Simulation summary

DFT (r2SCAN) predicts that EuMo2Ge2N (P4/mmm, #123) has an Im ε_inter at ħω = 0.5 eV of 47, an Im ε_inter at ħω = 0.75 eV of 31, an Im ε_inter at ħω = 1 eV of 26, an Im ε_inter at ħω = 1.25 eV of 21, an Im ε_inter at ħω = 1.5 eV of 18 and an Im ε_inter at ħω = 2 eV of 22.
DFT (r2SCAN) predicts that TaNi4Ga3 (R-3m, #166) has an Im ε_inter at ħω = 0.5 eV of 46, an Im ε_inter at ħω = 0.75 eV of 36, an Im ε_inter at ħω = 1 eV of 22, an Im ε_inter at ħω = 1.25 eV of 19, an Im ε_inter at ħω = 1.5 eV of 20 and an Im ε_inter at ħω = 2 eV of 17.
DFT (r2SCAN) gives Sr5AgGa2 (I4/mcm, #140) an Im ε_inter at ħω = 3 eV of 2.7 and an Im ε_inter at ħω = 5 eV of 4.6.
DFT (r2SCAN) predicts that Ho (R-3m) has an Im ε_inter at ħω = 3 eV of 12 and an Im ε_inter at ħω = 5 eV of 3.7.
DFT (r2SCAN) gives LuGa2 (Imma, #74) an Im ε_inter at ħω = 3 eV of 20 and an Im ε_inter at ħω = 5 eV of 8.3.
DFT (r2SCAN) gives Mg2ZrIn3 (Cmmm) an Im ε_inter at ħω = 3 eV of 21 and an Im ε_inter at ħω = 5 eV of 6.0.
DFT (r2SCAN) gives Nb2InB (P63/mmc) an Im ε_inter at ħω = 3 eV of 24 and an Im ε_inter at ħω = 5 eV of 15.
DFT (r2SCAN) gives MnB (manganese monoboride) (I41/amd, #141) an Im ε_inter at ħω = 0.5 eV of 49, an Im ε_inter at ħω = 0.75 eV of 38, an Im ε_inter at ħω = 1 eV of 34, an Im ε_inter at ħω = 1.25 eV of 33, an Im ε_inter at ħω = 1.5 eV of 28 and an Im ε_inter at ħω = 2 eV of 24.
DFT (r2SCAN) predicts that La2RhCuZn4 (Amm2, #38) has an Im ε_inter at ħω = 3 eV of 12 and an Im ε_inter at ħω = 5 eV of 6.9.
DFT (r2SCAN) predicts that MgPt5Si (P4/mmm, #123) has an Im ε_inter at ħω = 0.5 eV of 31, an Im ε_inter at ħω = 0.75 eV of 40, an Im ε_inter at ħω = 1 eV of 35, an Im ε_inter at ħω = 1.25 eV of 30, an Im ε_inter at ħω = 1.5 eV of 31 and an Im ε_inter at ħω = 2 eV of 23.
DFT (r2SCAN) gives Ti5Ge2Sb2 (Cmce, #64) an Im ε_inter at ħω = 3 eV of 15 and an Im ε_inter at ħω = 5 eV of 11.
DFT (r2SCAN) predicts that Sc4GeAs2P (P2/m, #10) has an Im ε_inter at ħω = 0.5 eV of 29, an Im ε_inter at ħω = 0.75 eV of 28, an Im ε_inter at ħω = 1 eV of 21, an Im ε_inter at ħω = 1.25 eV of 15, an Im ε_inter at ħω = 1.5 eV of 12 and an Im ε_inter at ħω = 2 eV of 9.7.